Calculated properties

| Compound | Space group | Theory | Result |
|---|---|---|---|
| As3Ga2In4PSb2 | P1 | DFT (PBEsol) | cell volume V 332.3 Å³; number of formula units Z 1 |
| Ge2TeS | P21/m | r2SCAN meta-GGA | cell volume V 202.0 Å³; number of formula units Z 2 |
| BiGaO4 | P2/c | r2SCAN meta-GGA | cell volume V (Z = 2) 137.5 Å³ |
| Cl6NaTiTl | P312 | r2SCAN+rVV10 | cell volume V (Z = 1) 252.5 Å³; volume per atom 28.06 Å³ |